RbNbSBr4 (space group P4/n) by derived from HSE06, and from the study of self-trapping (r²SCAN, with the carrier's self-interaction removed), with any spin-orbit correction -> theoretical energy gap, corrected for any spin-orbit coupling, minus the depth of the self-trapped electron state below the CBM 1.99 eV
double perovskite Sr2AlTaO6 (space group Fm-3m) by derived from HSE06, and from the study of self-trapping (r²SCAN, with the carrier's self-interaction removed), with any spin-orbit correction -> theoretical energy gap, corrected for any spin-orbit coupling, minus the depth of the self-trapped electron state below the CBM 3.81 eV
LaTiClF6 (space group P21/m) by derived from HSE06, and from the study of self-trapping (r²SCAN, with the carrier's self-interaction removed), with any spin-orbit correction -> theoretical energy gap, corrected for any spin-orbit coupling, minus the depth of the self-trapped electron state below the CBM 1.80 eV